Within PBEsol+DMFT at 600 K with a fixed double counting, paramagnetic, Ti2Mn3Ge (space group P63/mmc, hexagonal) is found to have an energy gap from paramagnetic DMFT of 0.0 eV, a DMFT mass renormalization of 2.17, an electronic specific heat coefficient γ per formula unit from dynamical mean-field theory of 34.7 mJ/(mol K²), a largest equal-time local moment along one axis in DMFT of 2.31 Bohr magnetons and a largest long-lived local moment along one axis in paramagnetic DMFT of 1.08 Bohr magnetons.
Within PBEsol+DMFT at 600 K with a fixed double counting, paramagnetic, Ti3CO (space group C2/c, monoclinic) is found to have an energy gap from paramagnetic DMFT of 0.0 eV, a DMFT mass renormalization of 1.21, an electronic specific heat coefficient γ per formula unit from dynamical mean-field theory of 9.8 mJ/(mol K²), an instantaneous local moment from dynamical mean-field theory of 1.59 Bohr magnetons and a long-time local moment from DMFT of 0.14 Bohr magnetons.
Fe8Ir (space group I4/mmm) (double counting: fixed, kelvin: 600) was studied in r²SCAN+DMFT at 600 K with a fixed double counting, paramagnetic, where its energy gap from paramagnetic DMFT equals 0.0 eV.
C14 Laves phase TiFe2 (space group P63/mmc) was studied in r²SCAN+DMFT at 600 K with a fixed double counting, paramagnetic, where its energy gap from paramagnetic DMFT equals 0.0 eV, its largest equal-time local moment along one axis in DMFT equals 1.91 Bohr magnetons and its long-time local moment from DMFT equals 0.65 Bohr magnetons.
fct CoPt (double counting: fixed, kelvin: 600) was studied in PBEsol+DMFT at 600 K with a fixed double counting, paramagnetic, where its energy gap from paramagnetic DMFT equals 0.0 eV, its DMFT mass renormalization equals 3.00, its electronic specific heat coefficient γ per formula unit from dynamical mean-field theory equals 41.9 mJ/(mol K²), its largest long-lived local moment along one axis in paramagnetic DMFT equals 1.40 Bohr magnetons and its largest equal-time local moment along one axis in DMFT equals 1.84 Bohr magnetons. Experimentally, CoPt (phase not stated) has a band gap of 0 eV (metallic, no gap).
Within PBEsol+DMFT at 600 K with a fixed double counting, paramagnetic, Mg2Ti5C3 (space group R-3m, rhombohedral) (double counting: fixed, bands: pbesol, kelvin: 600) is found to have an energy gap from paramagnetic DMFT of 0.0 eV, a DMFT mass renormalization of 1.13, an electronic specific heat coefficient γ per formula unit from dynamical mean-field theory of 14.0 mJ/(mol K²), a largest long-lived local moment along one axis in paramagnetic DMFT of 0.12 Bohr magnetons and a largest equal-time local moment along one axis in DMFT of 1.59 Bohr magnetons.
Within PBEsol+DMFT at 600 K with a fixed double counting, paramagnetic, Li7VAl7Si8 (space group F-43m, cubic) (double counting: fixed, bands: pbesol, kelvin: 600) is found to have an energy gap from paramagnetic DMFT of 0.0 eV, a DMFT mass renormalization of 2.51, an electronic specific heat coefficient γ per formula unit from dynamical mean-field theory of 57.4 mJ/(mol K²), a largest long-lived local moment along one axis in paramagnetic DMFT of 1.86 Bohr magnetons and a largest equal-time local moment along one axis in DMFT of 2.54 Bohr magnetons.
Within PBEsol+DMFT at 600 K with a fixed double counting, paramagnetic, Fe2Co3Si (space group P-3m1) (double counting: fixed, bands: pbesol, kelvin: 600) is found to have an energy gap from paramagnetic DMFT of 0.0 eV, a largest long-lived local moment along one axis in paramagnetic DMFT of 2.52 Bohr magnetons and a largest equal-time local moment along one axis in DMFT of 2.74 Bohr magnetons.
Within PBEsol+DMFT at 600 K with a fixed double counting, paramagnetic, Fe5Co3Al20 (space group Amm2, orthorhombic) (double counting: fixed, bands: pbesol, kelvin: 600) is found to have an energy gap from paramagnetic DMFT of 0.0 eV, a DMFT mass renormalization of 1.54, an electronic specific heat coefficient γ per formula unit from dynamical mean-field theory of 75.5 mJ/(mol K²), a largest long-lived local moment along one axis in paramagnetic DMFT of 0.62 Bohr magnetons and a largest equal-time local moment along one axis in DMFT of 1.78 Bohr magnetons.
Within r²SCAN+DMFT at 600 K with a fixed double counting, paramagnetic, Sc2MgFeRh2 (space group P-3m1, trigonal) (double counting: fixed, bands: r2scan, kelvin: 600) is found to have an energy gap from paramagnetic DMFT of 0.0 eV, a largest long-lived local moment along one axis in paramagnetic DMFT of 0.95 Bohr magnetons and a largest equal-time local moment along one axis in DMFT of 1.82 Bohr magnetons.
Ba4Os3O12 (space group R-3m, rhombohedral) (double counting: following, bands: r2scan, kelvin: 300) was studied in r²SCAN+DMFT at 300 K, paramagnetic, where its energy gap from paramagnetic DMFT equals 0.0 eV, its largest long-lived local moment along one axis in paramagnetic DMFT equals 1.24 Bohr magnetons and its largest equal-time local moment along one axis in DMFT equals 2.03 Bohr magnetons.
iron platinum (space group Imma, orthorhombic) (double counting: fixed, kelvin: 600) was studied in r²SCAN+DMFT at 600 K with a fixed double counting, paramagnetic, where its energy gap from paramagnetic DMFT equals 0.0 eV, its largest long-lived local moment along one axis in paramagnetic DMFT equals 2.54 Bohr magnetons and its largest equal-time local moment along one axis in DMFT equals 2.79 Bohr magnetons. When FePt (P4/mmm) is measured, the band gap is 0 eV (metallic, no gap).
Within PBEsol+DMFT at 600 K with a fixed double counting, paramagnetic, MgCo (space group Fd-3m, cubic) is found to have an energy gap from paramagnetic DMFT of 0.0 eV, a DMFT mass renormalization of 1.60, an electronic specific heat coefficient γ per formula unit from dynamical mean-field theory of 6.5 mJ/(mol K²), a largest equal-time local moment along one axis in DMFT of 1.48 Bohr magnetons and a largest long-lived local moment along one axis in paramagnetic DMFT of 0.50 Bohr magnetons.
Fe3Ni2 (space group P4/mmm) was studied in PBEsol+DMFT at 600 K with a fixed double counting, paramagnetic, where its energy gap from paramagnetic DMFT equals 0.0 eV, its largest equal-time local moment along one axis in DMFT equals 2.56 Bohr magnetons and its long-time local moment from DMFT equals 2.17 Bohr magnetons.
Within PBEsol+DMFT at 600 K with a fixed double counting, paramagnetic, YFeSi (space group Pnma) (double counting: fixed, bands: pbesol, kelvin: 600) is found to have an energy gap from paramagnetic DMFT of 0.0 eV, a DMFT mass renormalization of 1.43, an electronic specific heat coefficient γ per formula unit from dynamical mean-field theory of 12.8 mJ/(mol K²), a largest long-lived local moment along one axis in paramagnetic DMFT of 0.49 Bohr magnetons and a largest equal-time local moment along one axis in DMFT of 1.81 Bohr magnetons.
Within r²SCAN+DMFT at 600 K with a fixed double counting, paramagnetic, Nb2MnPd (space group I4/mmm) (double counting: fixed, bands: r2scan, kelvin: 600) is found to have an energy gap from paramagnetic DMFT of 0.0 eV, a DMFT mass renormalization of 1.50, an electronic specific heat coefficient γ per formula unit from dynamical mean-field theory of 13.4 mJ/(mol K²), a largest long-lived local moment along one axis in paramagnetic DMFT of 0.90 Bohr magnetons and a largest equal-time local moment along one axis in DMFT of 2.18 Bohr magnetons.